Computed values

Compound, Symmetry, Theory, Result
Ti2VIr, "Fm-3m, no. 225", r²SCAN, formation energy relative to the convex hull 0.0 meV/atom; cohesive energy (E_coh) 5.96 eV atom⁻¹; density of states at the Fermi energy 0.73 per eV per atom; γ_band 6.88 mJ/(mol K²); D_calc 9.39 g/cc; E_form (SOC) -0.670 eV atom⁻¹
Sc3Cu4Si4, "Immm, no. 71", r²SCAN, formation energy relative to the convex hull 70 meV/atom; cohesive energy (E_coh) 4.79 eV atom⁻¹; density of states at the Fermi energy 0.39 per eV per atom; γ_band 10.1 mJ/(mol K²); D_calc 4.90 g/cc
YScInGa, "P4mm, no. 99", r²SCAN, formation energy relative to the convex hull 86 meV/atom; cohesive energy (E_coh) 3.93 eV atom⁻¹; density of states at the Fermi energy 0.55 per eV per atom; γ_band 5.16 mJ/(mol K²); D_calc 5.88 g/cc
Yb6Cu23, Fm-3m, r²SCAN, formation energy relative to the convex hull 33 meV/atom; cohesive energy (E_coh) 3.65 eV atom⁻¹; density of states at the Fermi energy 0.56 per eV per atom; γ_band 38.6 mJ/(mol K²); D_calc 9.59 g/cc; E_form (SOC) -0.161 eV atom⁻¹
Sr2RuCuN, "P4/mmm, no. 123", r²SCAN, formation energy relative to the convex hull 127 meV/atom; cohesive energy (E_coh) 4.00 eV atom⁻¹; density of states at the Fermi energy 0.36 per eV per atom; γ_band 4.20 mJ/(mol K²); D_calc 5.42 g/cc
Zr3Ga3Al, "C2/m, no. 12", r²SCAN, formation energy relative to the convex hull 15 meV/atom; cohesive energy (E_coh) 4.85 eV atom⁻¹; density of states at the Fermi energy 0.44 per eV per atom; γ_band 7.21 mJ/(mol K²); D_calc 6.51 g/cc
Ta2WTe6, "C2/m, no. 12", r²SCAN+rVV10, formation energy relative to the convex hull 34 meV/atom; cohesive energy (E_coh) 4.74 eV atom⁻¹; density of states at the Fermi energy 0.27 per eV per atom; γ_band 5.76 mJ/(mol K²); D_calc 8.99 g/cc; E_form (SOC) -0.282 eV atom⁻¹
Nb5Mo4Pd, "P4/mmm, no. 123", r²SCAN, formation energy relative to the convex hull 48 meV/atom; cohesive energy (E_coh) 6.00 eV atom⁻¹; density of states at the Fermi energy 0.86 per eV per atom; γ_band 20.3 mJ/(mol K²); D_calc 9.48 g/cc
MnPdP, "P4/nmm, no. 129", r²SCAN, formation energy relative to the convex hull 57 meV/atom; cohesive energy (E_coh) 4.07 eV atom⁻¹; density of states at the Fermi energy 0.34 per eV per atom; γ_band 2.37 mJ/(mol K²); D_calc 7.99 g/cc
BaGdO3, "Imma, no. 74", r²SCAN, formation energy relative to the convex hull 121 meV/atom; cohesive energy (E_coh) 5.86 eV atom⁻¹; density of states at the Fermi energy 0.29 per eV per atom; γ_band 3.35 mJ/(mol K²); D_calc 6.80 g/cc
RhPd3In4, "P4/mmm, no. 123", r²SCAN, formation energy relative to the convex hull 13 meV/atom; cohesive energy (E_coh) 3.96 eV atom⁻¹; density of states at the Fermi energy 0.36 per eV per atom; γ_band 6.80 mJ/(mol K²); D_calc 10.64 g/cc
YNi9In2, R-3m, r²SCAN, formation energy relative to the convex hull 27 meV/atom; cohesive energy (E_coh) 4.43 eV atom⁻¹; density of states at the Fermi energy 0.81 per eV per atom; γ_band 22.8 mJ/(mol K²); D_calc 8.78 g/cc